Within LAK, CuAlSnSe4 (I-4) is found to have a unit-cell volume of 369.6 Å³ and a number of formula units Z of 2.
Within DFT (PBEsol), Ge4LaV (F222) is found to have a unit-cell volume of 455.5 Å³ and a number of atoms in the cell of 24.
Within DFT (PBEsol), ZnTe (F-43m) is found to have a unit-cell volume (Z = 4) of 223.6 Å³.
CaEuH2Se (P3m1) was studied in r2SCAN+rVV10, where its unit-cell volume equals 96.45 Å³ and its number of atoms in the cell equals 5.
CoMn4Ni5 (P4/mmm) was studied in DFT (PBE), where its unit-cell volume (10 atoms) equals 121.8 Å³.
Within r2SCAN+SOC, BaSiZn2 (R3m) is found to have a unit-cell volume (hexagonal axes) of 286.1 Å³ and a number of formula units Z of 3.
Cl6MnRbV (P312) was studied in DFT (r2SCAN), where its unit-cell volume equals 260.6 Å³ and its number of formula units Z equals 1.
CaCu2In (Fm-3m) was studied in PET-OMAD-S (machine-learned potential), where its unit-cell volume (16 atoms) equals 284.3 Å³.
Within DFT-LDA, Br6CuPd (C2/m) is found to have a unit-cell volume (16 atoms) of 382.6 Å³.
Within DFT (PBEsol), Hf2Pt3 (I4/mmm) is found to have a unit-cell volume (10 atoms) of 172.9 Å³.
Within DFT (r2SCAN), AlLiO6Si2 (P2_12_12) is found to have a unit-cell volume (20 atoms) of 254.8 Å³.
N2TaW (Pc) was studied in HISS, where its unit-cell volume equals 82.01 Å³ and its number of formula units Z equals 2.
Within DFT-LDA, In2SeTe (P4/mmm) is found to have a unit-cell volume of 105.2 Å³ and a number of formula units Z of 1.
TlAcO3 (P21/m) was studied in DFT (r2SCAN), where its unit-cell volume equals 195.2 Å³ and its number of formula units Z equals 2.
Be2Zn2STe3 (R3m) was studied in DFT (r2SCAN), where its unit-cell volume (hexagonal axes) equals 558.6 Å³, its number of formula units Z equals 3 and its volume per atom equals 23.27 Å³.
Within DFT (r2SCAN), Au9In2Zn (P-1) is found to have a unit-cell volume of 228.2 Å³, a number of formula units Z of 1 and a volume per atom of 19.02 Å³.
Within DFT (r2SCAN), MoV (Cmmm) is found to have a unit-cell volume (Z = 2) of 57.60 Å³.
Ga3AlP3As (Cm) was studied in DFT (r2SCAN), where its unit-cell volume equals 334.8 Å³ and its number of formula units Z equals 2.
Co2PdSi2 (P4/mbm) was studied in DFT (r2SCAN), where its unit-cell volume equals 115.4 Å³ and its number of atoms in the cell equals 10.
ilmenite-type O3SbTl was studied in r2SCAN+rVV10, where its unit-cell volume (hexagonal axes) equals 516.9 Å³, its number of atoms in the cell equals 30 and its volume per atom equals 17.23 Å³.
YTlSeTe (P-6m2) was studied in r2SCAN+rVV10, where its unit-cell volume (8 atoms) equals 250.7 Å³.
Within DFT (r2SCAN), B9OsRe3Ru2 (P-62m) is found to have a unit-cell volume of 286.2 Å³ and a number of formula units Z of 2.
Within DFT (PBE), NiSe4Sm2 (Fd-3m) is found to have a unit-cell volume (56 atoms) of 1542 Å³ and a volume per atom of 27.54 Å³.
Within DFT (PBEsol), half-Heusler NiSbY is found to have a unit-cell volume of 246.7 Å³, a number of atoms in the cell of 12 and a volume per atom of 20.56 Å³.
Within DFT (PBEsol), FeSTe (Pmn2_1) is found to have a unit-cell volume (6 atoms) of 99.55 Å³.
Ba2IrO6 (Fm-3m) was studied in DFT (PBEsol), where its unit-cell volume equals 527.2 Å³, its number of formula units Z equals 4 and its volume per atom equals 14.65 Å³.
Within DFT (PBE), HfIr3 (Pm-3m) is found to have a unit-cell volume (Z = 1) of 62.48 Å³ and a volume per atom of 15.62 Å³.
PbTi2SnO6 (P4/mmm) was studied in DFT-LDA, where its unit-cell volume (Z = 1) equals 116.6 Å³.
Within DFT (r2SCAN), Ge4Mo3Si4W (Immm) is found to have a unit-cell volume of 341.5 Å³ and a number of formula units Z of 2.
Within r2SCAN+D3(BJ), HfZrSnS2Se4 (Cm) is found to have a unit-cell volume (36 atoms) of 884.2 Å³.
NiO2Rb2 (I4/mmm) was studied in r2SCAN+rVV10, where its unit-cell volume equals 219.7 Å³, its number of formula units Z equals 2 and its volume per atom equals 21.97 Å³.
Al2AuTi (P4/mmm) was studied in DFT (PBEsol), where its unit-cell volume equals 62.14 Å³ and its number of atoms in the cell equals 4.